DFT results

At the HSE06 level, ScTiO3 (space group Pmn21) shows a volume of the unit cell of 194.4 Å³ and a number of formula units Z of 4. At the HSE06 level, Y5In (space group P4/mmm) shows a unit cell volume of 188.8 Å³ and a number of formula units Z of 1.